DFT results

r2SCAN gives LaY3Mn4Si4 in P4mm a calculated electronic band gap of 0.0 eV.